DFT results

According to rVV10, RhPt (R-3m) has a ΔHf of 0.0 eV/atom. At the r2SCAN+rVV10 level, C₁₆H₁₈ClNO₃ (P-1) shows a ΔHf of -0.2 eV/atom. According to DFT-LDA, CsCdBiBr₆ (P312) has a ΔHf of -1.3 eV/atom. According to r2SCAN meta-GGA, Fr₂GdF₆ (P-62m) has a ΔHf of -3.2 eV/atom. According to r2SCAN+U, NaTlNpF₆ (P-31c) has a ΔHf of -3.3 eV/atom. According to r2SCAN meta-GGA, NbFe2B2 (I4/mmm) has a ΔHf of -0.4 eV/atom. At the r2SCAN+rVV10 level, FrGd₂CuS₄ (Cmcm) shows a ΔHf of -1.9 eV/atom. At the r2SCAN meta-GGA level, Ba₄In₅ (P6₃/mmc) shows a ΔHf of -0.6 eV/atom. According to PET-OMAD-S (machine-learned potential), TiTa₂C₂ (C2/c) has a ΔHf of -0.8 eV/atom. At the r2SCAN meta-GGA level, Ca₂Mg₂As₂O (I4/mmm) shows a ΔHf of -1.7 eV/atom. According to optB86b-vdW, Cu2Ga2SO3 (Cm) (remark: doubtful: it includes the strain energy of another functional's geometry) has a ΔHf of -1.1 eV/atom. At the DFT-LDA level, AgPtCu4 (F-43m) shows a ΔHf of 0.0 eV/atom.